DFT results

1. Zr3AlN (Cmcm, orthorhombic), substitutional lead impurity at the zirconium site (14-fold site), 8.33% Pb doping: optB88-vdW density of states within about 0.4 eV of the Fermi energy 0.591 states/eV per atom
2. MgTi2O4 (Fd-3m), +2% uniaxial strain along [001], other dimensions held: DFT-HSE06 density of states within about 0.4 eV of the Fermi energy 0.339 states/eV per atom, E(ε) − E(0) 3.301 meV per atom, uniaxial stress σ (positive in tension) 4.925 GPa
3. GdSnO (P4/nmm, tetragonal), substitutional chlorine impurity at the oxygen site, 1 of 8 replaced: HISS density of states within about 0.4 eV of the Fermi energy 0.178 states/eV per atom, electron spin polarization in an energy window around EF 4.94 %, largest local magnetic moment (spin contribution) 6.937 μ_B
4. La3ScO (R-3m, rhombohedral): DFT-r2SCAN density of states within about 0.4 eV of the Fermi energy 0.946 states/eV per atom
5. Sr8RhAu2 (C2/m, monoclinic), substitutional copper impurity at the gold site, 1 of 6 replaced: r2SCAN+SOC density of states within about 0.4 eV of the Fermi energy 0.667 states/eV per atom
6. In3N2P (Cmc21): DFT (LDA) density of states within about 0.4 eV of the Fermi energy 0.060 states/eV per atom
7. Ta7Ir (Pm-3, cubic), neutral iridium antisite on the tantalum site (12-fold site), cell size N_atoms = 32: DFT-HSE06 density of states within about 0.4 eV of the Fermi energy 0.544 states/eV per atom
8. antiperovskite La3AlC: DFT-PBEsol density of states within about 0.4 eV of the Fermi energy 0.806 states/eV per atom
9. manganese diboride (P63/mmc, hexagonal): DFT-HSE06 density of states within about 0.4 eV of the Fermi energy 0.244 states/eV per atom, electron spin polarization in an energy window around EF -13.61 %, largest local magnetic moment (spin contribution) 3.222 μ_B [experiment: MnB2 (P6/mmm): ordered moment 2.6 μB (for Mn, 77 K)]
10. Co5Al (Amm2, orthorhombic): DFT-HSE06 (remark: doubtful: it relaxed to a cell whose proportions differ from the given one's by over 8%) density of states within about 0.4 eV of the Fermi energy 0.315 states/eV per atom, electron spin polarization in an energy window around EF -25.43 %, largest local magnetic moment (spin contribution) 2.128 μ_B
11. Co5Al6 (Immm, orthorhombic): PBEsol+SOC density of states within about 0.4 eV of the Fermi energy 0.465 states/eV per atom
12. Hf4GaSe8 (F-43m, cubic), same cell size and shape as Hf4GaS8: DFT-PBEsol density of states within about 0.4 eV of the Fermi energy 0.345 states/eV per atom
13. RuPt4Pd (P4/mmm, tetragonal): HSE12 density of states within about 0.4 eV of the Fermi energy 0.815 states/eV per atom
14. ZrCuGa (P63/mmc): OFR2 density of states within about 0.4 eV of the Fermi energy 0.691 states/eV per atom
15. Nb5Si2P (Fmmm, orthorhombic), substitutional germanium impurity at the silicon site, 1 of 8 replaced: DFT-PBEsol density of states within about 0.4 eV of the Fermi energy 0.516 states/eV per atom
16. TiPt12Sn3 (P4/mmm, tetragonal), neutral platinum monovacancy (site 4 of 5), cell size N_atoms = 32: DFT-PBEsol density of states within about 0.4 eV of the Fermi energy 0.355 states/eV per atom
17. ordered Ta0.5Nb0.5C (P-6m2, hexagonal), neutral niobium interstitial, cell size N_atoms = 32: DFT-r2SCAN density of states within about 0.4 eV of the Fermi energy 0.378 states/eV per atom
18. Pd3Ag4 (Immm, orthorhombic): WC density of states within about 0.4 eV of the Fermi energy 0.450 states/eV per atom
19. Hf5Si3 (P-31m, trigonal), substitutional molybdenum impurity at the hafnium site (8-fold site), 1 of 30 replaced: r2SCAN+SOC density of states within about 0.4 eV of the Fermi energy 0.460 states/eV per atom
20. 4Hb-TaS2 (P63/mmc), -0.75% biaxial strain in the (11-20) plane: DFT-r2SCAN density of states within about 0.4 eV of the Fermi energy 0.505 states/eV per atom
21. Sc4CuAuZnAl (R-3m), 2 + 2 superlattice: DFT-PBEsol density of states within about 0.4 eV of the Fermi energy 0.872 states/eV per atom
22. Mg9LaY2 (R-3m), Sr substituting for La, 1 in 4: DFT-PBEsol density of states within about 0.4 eV of the Fermi energy 0.886 states/eV per atom
23. ScPdNi4 (F-43m, cubic), substitutional zirconium impurity at the scandium site, 1 of 4 replaced: DFT-r2SCAN density of states within about 0.4 eV of the Fermi energy 1.127 states/eV per atom
24. Au3In4 (C2/m, monoclinic), neutral gold interstitial, cell size N_atoms = 28: DFT-PBEsol density of states within about 0.4 eV of the Fermi energy 0.337 states/eV per atom